r2SCAN gives CrPdP (space group P$\bar{6}$2m) a volume-normalized absorption cross section of a small nanosphere in water (400–700 nm) of 14 μm²/μm³ and a volume-normalized absorption cross section of a small nanosphere in water (700–1350 nm) of 4.2 μm²/μm³.